r2SCAN+U predicts that CuSnTeO6 (C2/c) has a distance to the convex hull of 78 meV/atom, a crystal density of 6.36 g/cc and a DFT+SOC formation energy of -1.251 eV per atom.

r2SCAN+U gives usovite-type Fe$_{2}$CoCaBa$_{2}$F$_{14}$ a distance to the convex hull of 0.0 meV/atom and a crystal density of 4.58 g/cc.

PBEsol predicts that Zr$_{3}$N$_{4}$ (R$\bar{3}$m) (remark: without LO-TO splitting) has a top zone-centre optical mode of 684 cm^-1.

HSE06 predicts that PdFe$_{2}$Br$_{8}$ (C2/m) has a maximum magnitude of the atomic-sphere moment μ(Fe) of 3.88 Bohr magnetons and a maximum magnitude of the atomic-sphere moment μ(Br) of 0.18 Bohr magnetons.

r2SCAN+rVV10 predicts that OsAg$_{3}$Br$_{6}$Cl$_{2}$ (C2/m) has an orbital-resolved DOS at E$_{F}$ for Ag 4d (eV⁻¹ per Ag atom) of 0.12, an orbital-resolved DOS at E$_{F}$ for Os 5d (eV⁻¹ per Os atom) of 0.43, an orbital-resolved DOS at E$_{F}$ for Br 4p (eV⁻¹ per Br atom) of 0.082 and an orbital-resolved DOS at E$_{F}$ for Cl 3p (eV⁻¹ per Cl atom) of 0.12.

r2SCAN gives Ga$_{2}$Mg$_{3}$Sr$_{2}$ (C2/m) an orbital-resolved DOS at E$_{F}$ for Sr 4d (eV⁻¹ per Sr atom) of 0.69, an orbital-resolved DOS at E$_{F}$ for Ga 4s (eV⁻¹ per Ga atom) of 0.043 and an orbital-resolved DOS at E$_{F}$ for Ga 4p (eV⁻¹ per Ga atom) of 0.63.

r2SCAN+U predicts that V$_{3}$Al$_{4}$MgB$_{4}$O$_{16}$ (P2$_{1}$/m) has a shear modulus μ of 117 GPa and an E of 290 GPa.

r2SCAN+rVV10 with HSE06 band edges predicts that C2/c Ba2ZnO3(001) on I41/amd BaCu2O2(101) has a VBO (Ba$_{2}$ZnO$_{3}$ relative to BaCu$_{2}$O$_{2}$) of -0.988 eV and a CBO (Ba$_{2}$ZnO$_{3}$ relative to BaCu$_{2}$O$_{2}$) of 0.897 eV.

strained cells' stresses (r2SCAN+rVV10) predicts that LaTlF$_{4}$ (P4/mmm) has a longitudinal elastic modulus (AMSET input) of 99 GPa.

HSE06 gives UIn$_{2}$Br$_{2}$Cl$_{4}$ (C2/m) a maximum magnitude of the atomic-sphere moment μ(U) of 1.88 Bohr magnetons.

r2SCAN gives Ni$_{3}$MgY$_{2}$Ge$_{4}$ (P$\bar{4}$m2) a CIE 1976 lightness of 73, a CIE a* of 0.00, a CIELAB b* (+ yellow, − blue) of 1 and a C* value in CIELAB color space of 1.

r2SCAN gives CrW$_{4}$V$_{4}$ (I4/mmm) a 400–700 nm absorption cross section per volume of a sphere in water in the small-particle limit of 10 μm²/μm³ and a 700–1350 nm absorption cross section per volume of a sphere in water in the small-particle limit of 4.3 μm²/μm³.

r2SCAN predicts that Mn$_{2}$Tb$_{3}$C$_{6}$ (P6$_{3}$/m) has a shear modulus μ of 66.0 GPa, an E of 171 GPa, a transverse contraction ratio of 0.30, a crystal density of 7.68 g/cc, a B of 142 GPa and a universal anisotropy index A^U of 0.58.

r2SCAN predicts that KBiP2S6 (P21) has a size of the Bi NMR quadrupolar coupling C$_{Q}$ of 127 MHz and a highest-frequency Bi NQR line of 20.5 MHz.

r2SCAN predicts that CaLaPtAg (Amm2) has an ε$_{2}$^inter(3 eV) of 10 and an ε$_{2}$^inter(5 eV) of 5.4.

r2SCAN+rVV10 gives C$_{14}$H$_{14}$N$_{2}$O$_{3}$ (P$\bar{1}$) a distance to the convex hull of 192 meV/atom, an atomisation energy per atom of 5.02 eV per atom and a crystal density of 1.51 g/cc.